First-principles data

According to PBE+D3(BJ), Al2NP [P-6m2] has a unit-cell volume (4 atoms) of 63.97 Å³.
According to GGA-PBEsol, Al2BP3 [I-4m2] has a unit-cell volume (12 atoms) of 206.8 Å³.
According to r2SCAN+rVV10, YbTl3 [Pm-3m] has a unit-cell volume of 105.4 Å³ and a number of formula units Z of 1.
According to r2SCAN+rVV10, trigonal Nb₄Mo₃Ni₂ [#164] has a unit-cell volume of 139.9 Å³ and a number of formula units Z of 1.
According to GGA-PBEsol, Sr2Cu2CoO2S2 [I4/mmm] has a unit-cell volume (Z = 2) of 269.2 Å³.
According to GGA-PBEsol, HfRhGe [P-62m] has a unit-cell volume (9 atoms) of 144.0 Å³ and a volume per atom of 16.00 Å³.
At the GGA-PBE level, AlB2-type titanium diboride shows a unit-cell volume (3 atoms) of 25.66 Å³.
At the PET-MAD-S 1.6 (machine-learned potential) level, tetragonal NaLiGa₂Te₄ [#113] (remark: doubtful: it relaxed to a cell whose proportions differ from the given one's by over 8%) shows a unit-cell volume of 517.9 Å³ and a number of atoms in the cell of 16.
At the PET-MAD-S 1.6 (machine-learned potential) level, orthorhombic Cd₂SnSe₂Te [#44] shows a unit-cell volume of 312.4 Å³ and a number of atoms in the cell of 12.
At the SevenNet-l3i5 (machine-learned potential) level, TiNi5 [F-43m] shows a unit-cell volume of 281.8 Å³ and a number of formula units Z of 4.
At the r2SCAN+rVV10 level, MgZr2N3 [P-3m1] shows a unit-cell volume (Z = 1) of 69.48 Å³.
At the GGA-PBEsol level, trigonal BaMgAg₂In₂ [#164] shows a unit-cell volume (Z = 1) of 154.1 Å³.
According to r²SCAN, orthorhombic Ba₃ZnO₄ [#26] has a unit-cell volume of 304.2 Å³, a number of formula units Z of 2 and a volume per atom of 19.01 Å³.
According to SevenNet-0 (machine-learned potential), Na2Zn7Al [P-4m2] has a unit-cell volume of 191.0 Å³ and a number of atoms in the cell of 10.
According to GGA-PBE, Cr3Si-type Mo₃Os has a unit-cell volume of 124.3 Å³, a number of atoms in the cell of 8 and a volume per atom of 15.54 Å³.
According to r²SCAN, orthorhombic SnPbGeSi [#24] has a unit-cell volume of 464.1 Å³, a number of atoms in the cell of 16 and a volume per atom of 29.01 Å³.
According to PBE+D3, Al5PSb4 [R3m] has a unit-cell volume (hexagonal axes) of 832.9 Å³ and a number of formula units Z of 3.
According to DFT-LDA, tetragonal MgY₂Pd₃ [#123] has a unit-cell volume of 111.2 Å³ and a number of atoms in the cell of 6.
At the r²SCAN level, tetragonal NaSc₅Ir₄Ag₂ [#123] shows a unit-cell volume (12 atoms) of 215.3 Å³.
According to GGA-PBEsol, NbW3 [Pm-3m] has a unit-cell volume of 65.91 Å³ and a number of atoms in the cell of 4.
At the r2SCAN+rVV10 level, monoclinic KMnO₂ [#11] shows a unit-cell volume (8 atoms) of 110.3 Å³.
According to GGA-PBE, trigonal MgCdZnTe₃ [#156] has a unit-cell volume (6 atoms) of 200.2 Å³.
At the DFT-LDA level, tetragonal Ga₂NP [#115] shows a unit-cell volume of 120.2 Å³, a number of atoms in the cell of 8 and a volume per atom of 15.03 Å³.
At the r2SCAN+U level, orthorhombic PdWO₄ [#62] shows a unit-cell volume of 421.9 Å³ and a number of formula units Z of 4.